Computed values

Mo2Fe3Si [P63/mmc], (11-20) surface by RPBE -> H adsorption energy (RPBE) -0.62 eV
tetragonal hafnium nickel copper hydride HfNi<sub>15</sub>Cu<sub>14</sub>H<sub>16</sub> [P4, No. 75], (001) facet by RPBE -> H adsorption energy (RPBE) -0.18 eV
orthorhombic rhodium platinum antimonide RhPtSb<sub>2</sub> [Pnnm, No. 58] by RPBE -> H adsorption energy (RPBE) -0.11 eV, S adsorption energy (RPBE) 0.02 eV, ΔE_H* − ΔE_S* (RPBE) -0.14 eV
orthorhombic niobium technetium oxide NbTcO<sub>4</sub> [Pbcn, No. 60], (130) facet by RPBE -> H adsorption energy (RPBE) -0.14 eV
hexagonal Co-Ni compound CoNi<sub>2</sub> [P6<sub>3</sub>/mmc, No. 194], (0001) facet by RPBE -> H adsorption energy (RPBE) -0.31 eV
tetragonal Fe-Co compound Fe<sub>8</sub>Co [I4/mmm, No. 139], (110) facet by RPBE -> H adsorption energy (RPBE) -0.57 eV, Cl adsorption energy (RPBE) -1.43 eV, ΔE_H* − ΔE_Cl* (RPBE) 0.86 eV
rhombohedral nickel lead sulfide Ni<sub>3</sub>Pb<sub>2</sub>S<sub>2</sub> [R-3m, No. 166], (0001) facet by RPBE (remark: relaxed again to a volume 8% larger than its try's) -> H adsorption energy (RPBE) 0.11 eV
cubic Mn-Ni-Al compound MnNi<sub>4</sub>Al<sub>3</sub> [Im-3m, No. 229], (110) facet by RPBE -> H adsorption energy (RPBE) -0.36 eV, S adsorption energy (RPBE) -1.64 eV, ΔE_H* − ΔE_S* (RPBE) 1.28 eV